Computed values

compound; symmetry; functional; result
Sr6SbP3; No. 11; r²SCAN+rVV10; cell volume V (20 atoms) 679.4 Å³
CoPtNi2SiGe; No. 44; r²SCAN; "cell volume V 296.3 Å³; number of atoms in the cell 24; volume per atom 12.35 Å³"
Hg3Zn2Se2Te3; No. 44; Stillinger-Weber (force field); "cell volume V 578.8 Å³; number of atoms in the cell 20; volume per atom 28.94 Å³"
LaRhSn3; I4mm; PBEsol; "cell volume V 244.4 Å³; number of atoms in the cell 10"
cubic zinc selenide; -; r²SCAN; "cell volume V 181.9 Å³; number of formula units Z 4"
HfCo3; No. 221; PBEsol; cell volume V (Z = 1) 49.54 Å³
Nb; Im-3m; PBEsol; cell volume V (2 atoms) 34.81 Å³
Hf2NiGa3; No. 166; PET-OMat-S (machine-learned potential); "cell volume V (hexagonal axes) 288.9 Å³; number of formula units Z 3"